Formula; Space group; System; Theory; Electronic specific-heat coefficient γ [mJ/(mol K²)]
Ti3IrCu2Al3; P-62m, no. 189; at p = 12 GPa; PBEsol+DMFT; 19.791
Nb3Te; Pm-3n; -; PBEsol+DMFT; 5.612